## Ge7 Si1 (Pmn2_1)
PET-OMAD-S (machine-learned potential) results
conventional cell volume: 357.6 Å³
number of formula units Z: 2

## G-phase Sc6Co16Si7
DFT (r2SCAN) results
conventional cell volume: 1467 Å³
number of formula units Z: 4

## Pb8 Se1 Te7 (Fmm2)
PET-OMAD-S (machine-learned potential) results
conventional cell volume: 2130 Å³
number of atoms in the cell: 64

## Al1 C1 Li1 (Pnma)
DFT (r2SCAN) results
conventional cell volume (Z = 4): 120.0 Å³

## Sr3P2H4 (C2/m)
r2SCAN+rVV10 results
conventional cell volume: 348.1 Å³
number of formula units Z: 2
volume per atom: 19.34 Å³

## I5 In4 Tl1 (Immm)
MACE-MPA-0 (machine-learned potential) results
conventional cell volume: 887.7 Å³
number of atoms in the cell: 20

## Cd1 I1 Li1 Te1 (R3m)
DFT-PBEsol results
conventional cell volume (hexagonal axes, Z = 3): 402.2 Å³

## tetragonal dimanganese arsenide (P4/nmm)
SevenNet-l3i5 (machine-learned potential) results
conventional cell volume: 82.73 Å³
number of atoms in the cell: 6